First-principles data

compound  space group  theory  result
trigonal TiSn2SSe5  P3m1, No. 156  r²SCAN+D3(BJ)  unit cell volume 219.1 Å³; number of atoms in the cell 9; volume per atom 24.34 Å³
anti-ThCr2Si2-type Er2BiO2  -  PET-OMat-S (machine-learned potential)  cell volume V (Z = 2) 199.5 Å³